r2SCAN gives AlGeMn in Pnma a Mn–Ge nearest-neighbor distance of 2.62 Å and an Al–Ge nearest-neighbor distance of 2.63 Å.